Calculated properties

formula, space group, functional, highest plasma frequency of any direction [eV]
Na₂Ba₃, "I4/mmm, #139", r²SCAN+rVV10, 2.31